Simulation summary

PET-MAD, on a structure that it relaxed and DFT didn't predicts that the (111) surface of L12 TiPt3 (space group Pm-3m) has an adsorption energy of O by a learned potential, which relaxed the structure of -0.30 eV, an adsorption energy of CO by a learned potential, which relaxed the structure of -1.42 eV and an adsorption energy of O less that of CO by a learned potential, which relaxed the structure of 1.12 eV.